cubic strontium zirconate | MACE-MPA-0 (machine-learned potential) | unit cell volume (Z = 1) 73.90 Å³
RaV$_2$F$_6$ in P-31m | r²SCAN+U | unit cell volume (Z = 1) 152.2 Å³
niobium phosphide in I4$_1$md | MACE-MPA-0+D3(BJ) (machine-learned potential) | unit cell volume (8 atoms) 120.5 Å³ | volume per atom 15.07 Å³
K$_2$CoMnS$_4$ in F222 | r²SCAN | unit cell volume (Z = 8) 1570 Å³
InAlP$_2$ in R3m | HSE | unit cell volume (hexagonal axes) 552.3 Å³ | number of atoms in the cell 24
sellaite (magnesium fluoride) | PBEsol+D3(BJ) | unit cell volume 64.86 Å³ | number of formula units Z 2
NaTaN$_2$ in Fd-3m | r²SCAN | unit cell volume (64 atoms) 730.2 Å³
GaAl$_2$NP$_2$ in I-4m2 | PBE+D3 | unit cell volume (Z = 2) 197.4 Å³ | volume per atom 16.45 Å³
VMnFe$_2$ in Fm-3m | GGA-PBE | unit cell volume (Z = 4) 186.9 Å³
TaNbAsP in Pc | GGA-PBE | unit cell volume 134.3 Å³ | number of atoms in the cell 8
InCu$_2$Ga$_3$O$_6$ in C2/m | MACE-MPA-0 (machine-learned potential) | unit cell volume 291.2 Å³ | number of formula units Z 2
TeSe2 in P2/m | r²SCAN+D4 | unit cell volume (Z = 1) 90.81 Å³
MgZn3S4 in R3m | r²SCAN+D3(BJ) | unit cell volume (hexagonal axes) 480.0 Å³ | number of atoms in the cell 24
La$_3$CuSiS$_7$ in P6$_3$ | GGA-PBEsol | unit cell volume 520.7 Å³ | number of formula units Z 2 | volume per atom 21.69 Å³
Pd$_5$CuBe$_3$ in I4mm | r²SCAN | unit cell volume 216.0 Å³ | number of atoms in the cell 18
LaMoN$_2$H in P4/mmm | r²SCAN | unit cell volume 59.95 Å³ | number of formula units Z 1 | volume per atom 11.99 Å³
chromium aluminum carbide in R-3m | r²SCAN | unit cell volume (hexagonal axes, 12 atoms) 142.4 Å³
K4CoSb2 in C2221 | GGA-PBE | unit cell volume (28 atoms) 1098 Å³
Rb$_2$VI$_3$F in Immm | PET-OMat-S (machine-learned potential) | unit cell volume 500.1 Å³ | number of atoms in the cell 14
silver sulfide in Pn-3m | MACE-MPA-0 (machine-learned potential) | unit cell volume 163.0 Å³ | number of formula units Z 2 | volume per atom 27.17 Å³
MnFe$_6$Ge$_6$ in Immm | GGA-PBEsol | unit cell volume 335.7 Å³ | number of atoms in the cell 26 | volume per atom 12.91 Å³
Li$_2$SnWO$_6$ in R3 | GGA-PBEsol | unit cell volume (hexagonal axes) 313.3 Å³ | number of atoms in the cell 30
CoPd$_2$Sn$_6$ in P2$_1$/c | r²SCAN | unit cell volume (Z = 2) 382.5 Å³
RuSe2 in Pa-3 | r²SCAN+rVV10 | unit cell volume 210.7 Å³ | number of formula units Z 4 | volume per atom 17.56 Å³
La8Pt3Te5 in R-3m | r²SCAN | unit cell volume (hexagonal axes) 1542 Å³ | number of atoms in the cell 48
Nb15IrC8 in Cm | r²SCAN | unit cell volume (Z = 2) 667.7 Å³ | volume per atom 13.91 Å³
MnFeCoNi in Pmmm | SevenNet-l3i5 (machine-learned potential) (remark: doubtful: it relaxed to a cell whose proportions differ from the given one's by over 8%) | unit cell volume (Z = 1) 45.16 Å³
Li$_3$In$_{17}$N$_{18}$ in Pm | r²SCAN | unit cell volume (76 atoms) 1124 Å³
Mg$_2$AsN$_3$ in Cc | HSE | unit cell volume (24 atoms) 287.5 Å³
β-Sn3N4 in P63/m | GGA-PBEsol | unit cell volume 232.0 Å³ | number of formula units Z 2 | volume per atom 16.57 Å³
Y$_2$MnNi$_4$As$_3$ in P-4m2 | SevenNet-l3i5 (machine-learned potential) | unit cell volume (Z = 1) 158.2 Å³ | volume per atom 15.82 Å³
La$_6$AlSe$_5$ in C2/m | r²SCAN+rVV10 | unit cell volume 697.0 Å³ | number of atoms in the cell 24